Calculated properties

Calculations on rhombohedral NbNaO3 in R3c with PET-OMAD-S (machine-learned potential) yield a unit-cell volume (hexagonal axes) of 359.5 Å³ and a number of formula units Z of 6.